We ran DFT (r2SCAN) on In2Zn9Y3 (#71) and found that its reflectivity for light of wavelength 450 nm is 54 %, its reflectivity for light of wavelength 550 nm is 57 %, its reflectivity for light of wavelength 633 nm is 60 % and its reflectivity for light of wavelength 650 nm is 61 %.